DFT results

## TaFeIrZn (F-43m)
PBEsol+SOC results
electronic DOS in a window of about ±0.2 eV centered on the Fermi energy: 0.230 states/eV per atom

## alpha-Ta2C (P-3m1), dilute solid solution of phosphorus
r²SCAN results
remark: it replaces C; with a chemical potential of -2.09 eV for the replaced atom
solution energy referenced to the solute's elemental chemical potential: -0.08 eV

## Na2BaSnS4 (I-42m)
r²SCAN+rVV10 results
minimum Sn–S interatomic distance: 2.40 Å
minimum Na–S interatomic distance: 2.70 Å
minimum Ba–S interatomic distance: 3.32 Å

## Li3RhH4 (Cmcm)
r²SCAN + spin-orbit coupling results
remark: The undoped crystal's own electrons and holes change the coefficient by 10 μV/K or more up to 10¹⁹ per cm³ at 600 K and up to 10²⁰ at 900 K, and the second set's often at heavier doping and lower temperature too. Those values, of which some even have their sign reversed, hang on the gap, and on giving electrons and holes the same relaxation time. r2SCAN usually makes a gap too narrow. HSE06 gives these bands a gap of 1.00 eV
undoped Seebeck coefficient at 300 K in the density-of-states scattering model: -815 μV/K
undoped Seebeck coefficient at 600 K in the density-of-states scattering model: -381 μV/K
undoped Seebeck coefficient at 900 K in the density-of-states scattering model: -223 μV/K

## Ba2GaNbO6(311) slab (Fm-3m)
r²SCAN results
remark: may be polar
surface energy: 1.82 J/m^2

## Y2Ru2Zn (C2/c)
r²SCAN results
avg. Bader charge (Y): 1.57 e
avg. Bader charge (Ru): -1.40 e
avg. Bader charge (Zn): -0.33 e

## La4CuMn3O12 (P-1)
HSE06 results
theoretical energy gap for one spin direction: 4.01 eV

## C6H5HgN5S2 (C2/c)
r²SCAN+rVV10 results
H 1s orbital occupancy per atom: 0.6
occupied H 1s band center relative to the valence band maximum: -6.58 eV
S 3p orbital occupancy per atom: 4.3
occupied S 3p band center relative to the valence band maximum: -2.72 eV

## GdCrO4 (I4122)
HSE06 results
optical permittivity ε_opt: 4.13
index of refraction: 2.03
optical birefringence: 0.216
optical reflectivity at photon energies below E_g: 0.116
α_e: 9.94 Å³ per formula unit

## Y4CuGe8 (Pmm2)
r²SCAN results
Y 4d orbital occupancy per atom: 2.2
barycentre of the filled part of the Y 4d band referenced to the Fermi energy: -2.50 eV
Cu 3d orbital occupancy per atom: 9.7
barycentre of the filled part of the Cu 3d band referenced to the Fermi energy: -4.00 eV
Ge 4s orbital occupancy per atom: 1.4
barycentre of the filled part of the Ge 4s band referenced to the Fermi energy: -8.41 eV

## K2CaIBr3 (Cm)
SevenNet-l3i5+D3(BJ) (machine-learned potential) results
shear modulus (VRH average): 8.98 GPa
E_VRH: 23.09 GPa
highest Γ-point phonon frequency of the simulation cell: 195.6 1/cm
ΔE_mix vs. C2/m K2CaBr4 and C2/m K2CaI4: -6.227 meV per atom
VRH Poisson's ratio: 0.285
polycrystalline longitudinal sound velocity: 2.979 km/s

## zinc-blende CdS, shear strain of +6.75% between the [001] and [110] directions
r²SCAN results
lowest zone-center optical phonon frequency (negative if imaginary): 225.7 1/cm
average electronic part of the relative permittivity: 5.542
orientationally averaged refractive index in the long-wavelength limit: 2.354
experimental value: unstrained CdS (hawleyite, F-43m): refractive index = 2.5 (at 589 nm); unstrained CdS (zincblende, F-43m): electronic permittivity = 5.27

## LiNb3O8 (P21/c)
r²SCAN results
m_e* at 11° from a: 2.6 m_0
effective electron mass at 11° to the ab-plane normal: 4.6 m_0
electron effective mass along the b axis: 14 m_0

## Li3CdSi (Cmcm)
r²SCAN results
d_NN(Li–Li): 2.62 Å
minimum Cd–Si interatomic distance: 2.68 Å
minimum Li–Si interatomic distance: 2.68 Å

## Nb2NiSe4S2 (C2/m)
r²SCAN+rVV10 results
barycentre of the filled part of the S 3p band referenced to the Fermi energy: -3.54 eV

## Tl2PtCl6 (Fm-3m)
r²SCAN+rVV10 results
heat of formation: -1.04 eV atom⁻¹